Calculated properties

Crystal, Space group, System, Method, Lattice thermal conductivity [W/(m K)], Isotopically pure lattice thermal conductivity [W/(m K)], κ_lat (grain size 100 nm) [W/(m K)], Phonon thermal diffusivity [mm²/s], Constant-volume volumetric heat capacity ρc_v [MJ/(m³ K)], Heat-capacity-weighted relative anharmonic linewidth (% of phonon frequency)
orthorhombic Ba3PtS2, Immm, at T = 600 K, r²SCAN+rVV10, 1.7, 1.7, 1.3, 1.4, 1.27, 3.8
LaPdBi, F-43m, at 600 K, r²SCAN+rVV10, 1.4, 1.4, 1.2, 0.95, 1.51, 3.1
trigonal Ca2Ga2O2Se3, P-3m1, at T = 300 K, r²SCAN+rVV10, 8.0, 8.2, 4.7, 4.5, 1.78, 1.1
hexagonal ordered W0.25Mo0.75Se2, P-6m2, at T = 300 K, r²SCAN+rVV10, 34, 38, 15, 19, 1.84, 0.27